Simulation summary

According to r2SCAN with spin–orbit coupling, ordered W0.25Mo0.75Se2 (P-6m2) (remark: The undoped crystal's own electrons and holes change the coefficient by 10 μV/K or more up to 10¹⁸ per cm³ at 900 K, and the second set's often at heavier doping and lower temperature too. Those values hang on the gap, and on giving electrons and holes the same relaxation time. r2SCAN usually makes a gap too narrow) has an intrinsic Seebeck coefficient at 600 K with DOS scattering of 383 μV K⁻¹ and an intrinsic Seebeck coefficient at 900 K with DOS scattering of 332 μV K⁻¹.
At the DFT-r2SCAN level, Sc2CrMn3 intermetallic (C2) shows a maximum spin moment within an atomic sphere of 3.58 Bohr magnetons.
At the DFT-r2SCAN level, SrMgCuSi2 (I-4m2) shows an imaginary dielectric function ε2 (interband only) at 0.5 eV of 6.1, an imaginary dielectric function ε2 (interband only) at 0.75 eV of 8.8, an imaginary dielectric function ε2 (interband only) at 1 eV of 7.3, an imaginary dielectric function ε2 (interband only) at 1.25 eV of 9.0, an imaginary dielectric function ε2 (interband only) at 1.5 eV of 14 and an imaginary dielectric function ε2 (interband only) at 2 eV of 14.
At the r2SCAN+rVV10 level, cesium copper hafnium selenide (Cs2Cu2HfSe4) (C222) (remark: doubtful: it includes the strain energy of another functional's geometry) shows a heat of formation of -1.17 eV/atom.
At the DFT-r2SCAN level, magnesium zinc oxide (MgZn2O3) (Imm2) shows an electron effective mass m* of 0.28 m_0.
At the DFT-HSE06 level, palladium platinum sulfide (PdPt3S8) (R-3m) shows a calculated smallest direct gap of 1.27 eV, a calculated fundamental gap including spin–orbit effects of 0.99 eV and a calculated min. direct gap (incl. SOC) of 1.25 eV.
According to DFT-r2SCAN, a (20-21) slab of strontium palladium arsenide (SrPd6As4) (P-6m2) has a surface energy γ of 0.71 J/m^2.
At the DFT-HSE06 level, Ge2Sn4SiC (Amm2) (-1.6% strain applied along the [100] axis) shows a N(E) within ~0.2 eV of EF of 0.078 states/eV per atom, an energy relative to the unstrained structure of 1.648 meV per atom and a stress along the uniaxial loading direction (positive for tension) of -1.440 GPa.